Simulation summary

Task: estimate the r2SCAN+DMFT at 600 K with no U on the anions, paramagnetic, at long wavelengths result for Ni₂GaSbO₆ [R3].
Answer: long-wave refractive index by DMFT 2.124